First-principles data

With r2SCAN meta-GGA, we obtain for cubic Li$_8$ICl$_7$ (Fm$\bar{3}$m, cubic) a unit cell volume of 1145 Å³ and a number of formula units Z of 4.

With HSEsol, we obtain for orthorhombic Sr$_2$AgAuNi$_2$Si$_4$ (C222, orthorhombic) a unit cell volume of 353.1 Å³ and a number of atoms in the cell of 20.

With SCAN, we obtain for cubic SrB$_6$ (Pm$\bar{3}$m, cubic) a unit cell volume of 72.80 Å³ and a number of formula units Z of 1.

With PET-OMat-S (machine-learned potential), we obtain for orthorhombic Ca$_4$Ir$_2$PdPtN$_4$ (Fmmm, orthorhombic) a unit cell volume (Z = 4) of 819.4 Å³.